At the r²SCAN+rVV10 level, B₂₉C₁₄N₂₉ [Cm] shows a net magnetic moment of 0.00 μB/formula unit.